cubic arsenic(III) oxide / r2SCAN+D4 / total magnetic moment: 0.00 μB/formula unit
Gd$_4$BiSbO$_4$ [P4/mmm, tetragonal] / r²SCAN (remark: another spin order may be lower) / magnetic moment per formula unit: 27.98 μB
Li$_2$Pt$_2$CuZn [P$\bar{6}$m2, hexagonal] / GGA-PBEsol / net moment: 0.00 μB/formula unit
CsK$_2$MnCl$_5$ [I4/mcm, tetragonal] / r2SCAN+U+rVV10 / total spin moment: 0.00 μB per formula unit
Ni$_2$CuC$_2$ [P$\bar{3}$m1, trigonal] / r²SCAN (remark: the magnetic order is undecided) / M$_{tot}$: 1.05 μB per formula unit
MnIrO$_4$ [I4$_1$md, tetragonal] / r2SCANh (remark: the magnetic order is undecided) / net moment per formula unit: 0.00 μB
Ca$_5$Ge$_3$O$_{11}$ [P$\bar{1}$, triclinic] / r2SCAN+rVV10 / magnetic moment per formula unit: 0.00 μB
MnCoFe4Pt2Pd2Ni2 [Pm] / r²SCAN (remark: another spin order may be lower) / total magnetic moment: 20.77 μB per formula unit
CaSn$_2$F$_6$ [P$\bar{1}$, triclinic] / r2SCAN+rVV10 / total spin moment per formula unit: 0.00 μB
Mn$_2$SiSe$_4$ [I$\bar{4}$2m, tetragonal] / MVS / M$_{tot}$: 0.00 μB per formula unit
hexagonal plutonium(III) oxide / HSE (remark: other calculations of this phase find no net moment) / M$_{tot}$: 10.0 μB per formula unit
chlorine cyanide [Pmmn, orthorhombic] / r2SCAN+D4 / magnetic moment: 0.00 μB per formula unit
Ba$_4$Ag$_4$Si$_2$Te$_9$ [Pbam, orthorhombic] / r2SCAN+rVV10 / total magnetic moment per formula unit: 0.00 μB
KInH3 [Pm-3m] / r²SCAN / magnetic moment per formula unit: 0.00 μB
Co$_3$Zn$_{22}$ [C2/m, monoclinic] / r²SCAN / magnetic moment: 0.00 μB/formula unit
ScCo$_2$ [Fd$\bar{3}$m, cubic] / HSEsol (remark: in its own antiferromagnetic order) / magnetic moment: 0.00 μB per formula unit
Hg$_4$ZnAs$_2$I$_4$ [I$\bar{4}$, tetragonal] / r2SCAN+rVV10 / net magnetisation per formula unit: 0.00 μB
Cs3ZnH5 [I4/mcm] / r2SCAN+rVV10 / net magnetisation per formula unit: 0.00 μB
Ti2Os4ZnSi [R-3m] / r²SCAN / total spin moment per formula unit: 0.00 μB
Sn(NH$_3$)BrCl [Cm, monoclinic] / rev-vdW-DF2 / net magnetisation per formula unit: 0.00 μB
Li$_8$PbCd$_4$Sn$_3$Te$_{16}$ [Pm, monoclinic] / r2SCAN+rVV10 / magnetic moment: 0.00 μB/formula unit
Ca$_2$TlGe$_2$ [P4/mbm, tetragonal] / r²SCAN / total magnetic moment: 0.00 μB per formula unit
RbNpCl2F6 [Immm] / r2SCAN+rVV10 / total magnetic moment per formula unit: 2.0 μB
Pt$_2$Al [P$\bar{6}$2m, hexagonal] / GGA-PBE / magnetic moment: 0.00 μB/formula unit